{"formula": "BaCaAuSb", "sg": "F-43m, cubic", "xc": "HSE06", "high-frequency relative permittivity": 19.3, "real part of the refractive index": 4.40, "n_max − n_min": 0.000, "below-bandgap Fresnel reflectance": 0.396, "electronic polarisability [Å³ per formula unit]": 24.9}
{"formula": "MgTe(110) surface", "sg": "F-43m, cubic", "case": "MgTe-terminated, with MgTe beneath, from the bulk band edges", "xc": "r²SCAN+rVV10", "surface ionization energy [eV]": 6.13}
{"formula": "MnPt5Au2", "sg": "I4/mmm, tetragonal", "xc": "r²SCAN", "shear elastic modulus [GPa]": 60.0, "modulus of elasticity in tension [GPa]": 164, "lateral contraction ratio ν": 0.37, "density [g/cc]": 18.8, "bulk modulus B [GPa]": 212, "elastic anisotropy index Aᵁ": 0.30}
{"formula": "Ta4Fe2NiPtSn4", "sg": "I-4, tetragonal", "xc": "LDA", "remark": "doubtful: it includes the strain energy of another functional's geometry", "E_f [eV per atom]": -0.28}
{"formula": "zinc-blende ZnS", "sg": "F-43m, cubic", "case": "substitutional F on the S site, under the most favorable growth conditions for the defect", "xc": "r²SCAN with HSE06 band edges", "defect formation energy ΔH_D,q (q = +1, E_F = E_V) [eV]": -0.68, "defect formation energy ΔH_D,q (q = -1, E_F = E_V) [eV]": 4.43}
{"formula": "ZnMoN2", "sg": "P63mc, hexagonal", "case": "spin-unpolarized", "xc": "r²SCAN", "calculated minimum direct energy gap [eV]": 1.51}
{"formula": "Ac2Cu2O5", "sg": "C2/m, monoclinic", "xc": "r²SCAN", "b-axis hole effective mass [m₀]": 0.39, "m_h* (15° from a) [m₀]": 13, "m_h* (15° from c*) [m₀]": 42}
{"formula": "TiZnSn", "sg": "Amm2, orthorhombic", "case": "119Sn Mössbauer parameters", "xc": "r²SCAN", "average isomer shift relative to CaSnO3 or SnO2 [mm/s]": 1.82}
{"formula": "Ba2AuO2Br", "sg": "R-3m, rhombohedral", "xc": "GGA-PBEsol", "lowest ω_opt(Γ) (< 0 if imaginary) [1/cm]": 42.06, "one-third of the trace of the high-frequency dielectric tensor": 3.929, "direction-averaged n(0)": 1.982, "refractive index difference n_e − n_o": 0.014}
{"formula": "La2Ni4AgSn3", "sg": "P-4m2", "xc": "r²SCAN", "DOS(E_F) [per eV per atom]": 0.71}
{"formula": "FeCo2Al3", "sg": "P4/mmm, tetragonal", "xc": "r²SCAN", "absorption cross section per particle volume (C_abs/V) for a small sphere immersed in water, 400 to 700 nm [μm²/μm³]": 17, "absorption cross section per particle volume (C_abs/V) for a small sphere immersed in water, 700 to 1350 nm [μm²/μm³]": 5.1}
{"formula": "Y6Sc2CN", "sg": "P4/mmm, tetragonal", "case": "in the unit cell of Y6Ga2CN", "xc": "r²SCAN", "mean nearest-neighbour (NN) spacing [Å]": 2.581, "avg. NN distance at the Sc site (12 neighbors) [Å]": 3.391}
{"formula": "HfCuGa", "sg": "P63/mmc", "case": "(0001) surface", "xc": "r²SCAN", "surface energy [J m-2]": 1.93}
{"formula": "SrCuSbOSe2", "sg": "P21/m, monoclinic", "case": "Sb monovacancy", "xc": "HSE06", "transition level (-/3-) above E_v [eV]": 0.77, "transition level (-/3-) below E_c [eV]": 1.10}
{"formula": "Co3Si2", "sg": "R-3m, rhombohedral", "xc": "GGA-PBEsol", "lowest ω_opt(Γ) (< 0 if imaginary) [1/cm]": 79.37}
{"formula": "CaNpO4", "sg": "C2/m, monoclinic", "xc": "r²SCAN", "total magnetic moment per atom [μ_B/atom]": 0.17}
{"formula": "Nb2Rh", "sg": "Fmmm", "xc": "PET-OMat-S (machine-learned potential)", "arithmetic mean of the Voigt and Reuss shear moduli [GPa]": 54.00, "Young's modulus (Voigt–Reuss–Hill average) [GPa]": 148.2, "ν_VRH": 0.372, "polycrystalline P-wave velocity [km/s]": 5.280, "transverse sound velocity v_t of the polycrystalline aggregate [km/s]": 2.385, "elastic Debye temperature θ_D [K]": 312.4}
{"formula": "NbRhIrPt", "sg": "Pmmm", "xc": "r²SCAN", "ρλ figure of merit along the worst transport axis [×10⁻¹⁶ Ω m²]": 11.2}
{"formula": "Co3Ir3Cu2Al6", "sg": "Pm, monoclinic", "xc": "PBEsol+DMFT", "largest paramagnetic-state d-shell local moment at long times [Bohr magnetons]": 0.803, "max. d-shell μ_inst [Bohr magnetons]": 1.646, "mass enhancement m*/m": 1.529}
{"formula": "Pb2MnNpO6", "sg": "P21/c", "xc": "r²SCAN+U", "E_above_hull [meV per atom]": 73, "density [g/cc]": 9.36}
{"formula": "orthorhombic AgInS2(010) surface", "xc": "r²SCAN", "surface ionization energy [eV]": 6.03}
{"formula": "olivine-type Li2ZnBr4", "case": "neutral Zn monovacancy, Zn-rich conditions", "xc": "r²SCAN", "change in net magnetisation [Bohr magnetons]": 0.0}
{"formula": "BiInO3", "sg": "R3c", "case": "holes", "xc": "r²SCAN + SOC", "peak thermoelectric power factor per relaxation time at 300 K [×10¹⁰ W/(m K² s)]": 32, "peak thermoelectric power factor per relaxation time at 600 K [×10¹⁰ W/(m K² s)]": 41, "peak thermoelectric power factor per relaxation time at 900 K [×10¹⁰ W/(m K² s)]": 38}
{"formula": "NbNiTe2", "sg": "P21/c, monoclinic", "xc": "r²SCAN+rVV10", "N(E_F) with SOC [per eV per atom]": 0.44}
{"formula": "Mo3CrAl2C2", "sg": "P3m1", "case": "+6.75% shear strain between [1-100] and [11-20]", "xc": "WC", "density of states within about 0.2 eV of the Fermi energy [states/eV per atom]": 0.708}
{"formula": "zinc-blende CdTe", "case": "B interstitial migration, +1 charge state", "xc": "RPA+ on r²SCAN's orbitals", "remark": "this method missed its lab check", "3D migration barrier [eV]": 0.63}
{"formula": "In2GaAl3Sb6", "sg": "P3m1, trigonal", "case": "neutral In monovacancy (site 1 of 2), supercell size: 36 atoms, reference: pure elements", "xc": "WC", "remark": "doubtful: it includes the strain energy of another functional's geometry", "formation enthalpy [eV]": 1.76}
{"formula": "C11H23FeN2SSi2", "sg": "P-1, triclinic", "xc": "r²SCAN+rVV10", "elastic constant C11 [GPa]": 15.4, "elastic constant C12 [GPa]": 6.1, "elastic constant C13 [GPa]": 6.1, "elastic constant C22 [GPa]": 22.9, "elastic constant C23 [GPa]": 3.7, "elastic constant C33 [GPa]": 20.7}
{"formula": "LaAlO3(11−20) (rhombohedral perovskite structure)/Sr(111) interface", "xc": "r²SCAN+rVV10", "interfacial distance [Å]": 1.78}
{"formula": "ZnGe0.643Si0.357As2", "sg": "I-42d", "case": "random alloy", "xc": "HSE06", "E_c(k) − E_VBM at zone-boundary k = (0.5, 0.5, 0) [eV]": 1.51}
{"formula": "PbHF3", "sg": "P21/m", "xc": "r²SCAN", "F 2p orbital occupancy per atom": 5.6, "occupied F 2p band center relative to the valence band maximum [eV]": -2.82}
{"formula": "Ni5Pd7", "sg": "C2/m", "xc": "r²SCAN", "maximum local moment m_max [Bohr magnetons]": 1.09, "saturation magnetization [T]": 0.49, "absolute spin polarisation at the Fermi level [%]": 67, "energy advantage of parallel spin alignment over the best alternative arrangement [meV per magnetic atom]": 22}